[DFT (PBEsol)] AgMnS2 (P6_3/mmc): electronic density of states near the Fermi level (within about 0.2 eV) = 0.404 states/eV per atom, spin polarization near EF = -50.31 %, largest atomic spin magnetic moment = 2.048 Bohr magnetons
[HISS] ZrSe (P-6m2), at the lattice parameters of ZrTe: electronic density of states near the Fermi level (within about 0.2 eV) = 0.067 states/eV per atom
[DFT-LDA] Nb2WAu2 (I4/mmm): electronic density of states near the Fermi level (within about 0.2 eV) = 0.535 states/eV per atom
[r2SCAN-L] CaCdAg4 (F-43m): electronic density of states near the Fermi level (within about 0.2 eV) = 0.479 states/eV per atom
[SCAN+rVV10] Zr2VSi2 (P4/mbm): electronic density of states near the Fermi level (within about 0.2 eV) = 0.521 states/eV per atom
[DFT-LDA] Ta2PtPd4(100) surface (C2/m), 8.9 Å thick: electronic density of states near the Fermi level (within about 0.2 eV) = 0.695 states/eV per atom
[DFT (r2SCAN)] Pb2SiGe3 (Cm), at 4 GPa: electronic density of states near the Fermi level (within about 0.2 eV) = 0.058 states/eV per atom
[OFR2] CdSb2 (P-3m1): electronic density of states near the Fermi level (within about 0.2 eV) = 0.415 states/eV per atom, average Fermi velocity = 8.495 10⁵ m/s
[rMS-RPBEl] Zn2NiCu (P4/mmm): electronic density of states near the Fermi level (within about 0.2 eV) = 0.385 states/eV per atom, average Fermi velocity = 6.920 10⁵ m/s
[DFT (PBEsol)] SrRuIrSi2 (I-4m2): electronic density of states near the Fermi level (within about 0.2 eV) = 0.450 states/eV per atom, modulus of rigidity (Hill average) = 80.93 GPa, polycrystalline Young's modulus (Hill) = 195.4 GPa, single-crystal elastic constant C11 = 251.3 GPa, single-crystal elastic constant C12 = 97.50 GPa, single-crystal elastic constant C13 = 58.83 GPa
[r2SCAN+D3(BJ)] Sc2B (P-3m1), at the lattice parameters of Sc2C: electronic density of states near the Fermi level (within about 0.2 eV) = 1.263 states/eV per atom, average Fermi velocity = 2.307 10⁵ m/s
[DFT (r2SCAN)] Zr3TiS (Pm-3m): electronic density of states near the Fermi level (within about 0.2 eV) = 0.780 states/eV per atom